Calculated properties

Calculations on the H_i defect in tetragonal Mg2SnGeP4 [I-4, No. 82] with r²SCAN with HSE06 band edges yield an ε(1+/1-) − Ev of 1.44 eV and an Ec − ε(1+/1-) of 0.84 eV. Calculations on cubic TaRuFe4 [F-43m, No. 216] with DFT (r2SCAN) yield a net magnetic moment μ of 1.8 μB/atom. Calculations on CaLa2InO [P4/mmm] with r²SCAN+rVV10 yield a calcium electric field gradient (Vzz) of -2.08 ×10²¹ V/m², an asymmetry parameter η of the Ca EFG tensor of 0.00, an abs(CQ) for Ca of 2.05 MHz, a highest pure quadrupole resonance frequency of calcium of 0.439 MHz, a lanthanum electric field gradient (Vzz) of -8.25 ×10²¹ V/m² and an asymmetry parameter η of the La EFG tensor of 0.20. Calculations on tetragonal Fe2AgAl3 [P4/mmm, No. 123] with DFT (PBEsol) yield a net magnetic moment μ of 0.1 μB/atom. With DFT (PBEsol), we obtain for tetragonal PtCd2In [P4/mmm, No. 123] a resistivity ρ at 300 K of 10 μΩ·cm. Calculations on Ba4N12Te [R-3] with DFT (r2SCAN) yield a L* (CIELAB colour) of 56, an a* coordinate in CIELAB color space of -2, a CIELAB b* of 20 and a C*ab of 20. Calculations on monoclinic Cu2Ga2SeTe3 [C2, No. 5] with PET-OMat-S (machine-learned potential) yield a V/N of 27 Å^3/atom. Calculations on cubic AuIn5S8 [F-43m, No. 216] with DFT (r2SCAN) yield a root-mean-square displacement of Au along one axis at 298 K of 0.210 angstrom, a root-mean-square displacement of In along one axis at 298 K of 0.117 angstrom and a root-mean-square displacement of S along one axis at 298 K of 0.107 angstrom. Calculations on Ba2Ir3O8 [C2/m] with DFT (r2SCAN) yield a V/N of 15 Å^3/atom. Calculations on RbBiSeTe [R3m] (on the lattice of RbBiSTe) with DFT (r2SCAN) yield a lowest Γ-point phonon frequency excluding acoustic modes (imaginary reported as negative) of 56.63 cm^-1, a relative permittivity εr (electronic contribution, averaged over directions) of 9.160 and a static refractive index n(0) averaged over directions of 3.027. With DFT (r2SCAN), we obtain for trigonal In2Ga2SbAs3 [P3m1, No. 156] a lowest Γ-point phonon frequency excluding acoustic modes (imaginary reported as negative) of 36.42 cm^-1, a directionally averaged lattice thermal conductivity κL at 300 K of 15.27 W m⁻¹ K⁻¹, a lattice thermal conductivity perpendicular to the c axis at 300 K of 16.30 W m⁻¹ K⁻¹, a κL,c(300 K) of 13.19 W m⁻¹ K⁻¹ and a mean phonon thermal conductivity κph at 300 K, excluding phonon-isotope scattering of 15.37 W m⁻¹ K⁻¹. Calculations on orthorhombic Ni2GeP [Pnma, No. 62] with DFT (r2SCAN) yield an E_f of -0.4 eV atom⁻¹. With r²SCAN+rVV10, we obtain for monoclinic C4H2CdN2O2 [C2/c, No. 15] an electron density-of-states effective mass of 11 mₑ, an effective density of states in the conduction band at 300 K of 9.6e+20 cm⁻³, an energy distance from the lowest conduction band to the next of 0.00 eV, an effective mass of a hole (m*h) of 3.3 mₑ, a hole density-of-states effective mass of 7.7 mₑ and an effective density of states for holes at T = 300 K of 5.4e+20 cm⁻³. Calculations on monoclinic CuCoMnSe3 [P21/m, No. 11] with r²SCAN+rVV10 yield a copper electric field gradient (Vzz) of 1.54 ×10²¹ V/m², an asymmetry parameter η of the Cu EFG tensor of 0.88, an abs(CQ) for Cu of 8.20 MHz, a highest pure quadrupole resonance frequency of copper of 4.60 MHz, a cobalt electric field gradient (Vzz) of 5.09 ×10²¹ V/m² and an asymmetry parameter η of the Co EFG tensor of 0.33. With r²SCAN+rVV10, we obtain for triclinic C15H10ClFO2S [P-1, No. 2] an energy separation between the two highest valence bands of 0.15 eV. Calculations on the junction between BaTiO3 and SrSnO3, strained to KTaO3 (001) with a dielectric-dependent hybrid + SOC yield a ΔEv (BaTiO3 relative to SrSnO3) of 0.952 eV, a theoretical bandgap of BaTiO3 of 3.20 eV and a theoretical bandgap of SrSnO3 of 4.53 eV. Calculations on IrSbS4 [C2/m] (at 300 K) with r²SCAN+rVV10 yield a lattice thermal conductivity along the a axis of 11 W m⁻¹ K⁻¹, a κL,b of 43 W m⁻¹ K⁻¹ and a phonon thermal conductivity parallel to c of 44 W m⁻¹ K⁻¹. With r²SCAN+rVV10 with HSE06 band edges, we obtain for the C_As defect in chalcopyrite-ordered InGaAs2 (optimal growth conditions for forming the defect) a ΔEf(q = 0) with the Fermi energy at the VBM of 2.55 eV and a ΔEf(q = -1) with the Fermi energy at the VBM of 2.57 eV. With DFT (r2SCAN), we obtain for the (10-13) surface of trigonal SrLaCeN3 [P3m1, No. 156] a surface energy σ of 0.9 J/m2. Calculations on tetragonal ZrCoNi2 [P4/mmm, No. 123] with DFT (r2SCAN) yield a Zr 4d contribution to N(EF) in states per eV per Zr atom of 0.12, a Co 3d contribution to N(EF) in states per eV per Co atom of 0.95 and a Ni 3d contribution to N(EF) in states per eV per Ni atom of 0.54. Calculations on the (101) surface of chalcopyrite copper indium sulfide [I-42d, No. 122] with r²SCAN+rVV10 yield a surface energy σ of 0.7 J/m2. With r²SCAN+rVV10, we obtain for Sr4P2O (001) on trigonal GeO2 (10-11) a minimum interfacial distance of 2.27 angstrom. Experimentally, unstrained BaO (NaCl type, Fm-3m) has a smallest direct gap of 3.98 eV (single crystal, 2 K, direct gap at X point). With DD-PBE0, we obtain for B8 barium monoxide (biaxially strained by -3% in the (10-10) plane, cell otherwise fixed) a theoretical lowest direct bandgap of 4.172 eV. Calculations on orthorhombic Ti2Zn5Al [Pbam, No. 55] with DFT (r2SCAN) yield a ρ × λ (worst axis) of 16.4 ×10⁻¹⁶ Ω m².